At the r2SCAN+U level, monoclinic TlFeCrF6 (space group Cc) shows an energy above hull of 30 meV/atom, a density of 4.72 g/cm³ and a formation energy with spin-orbit coupling of -2.610 eV/atom.